UIr2Ge2 (HT modification, CaBe2Ge2 type, P4/nmm, Z = 2) | measured | unit-cell volume 168.8 Å³, or 16.88 Å³ per atom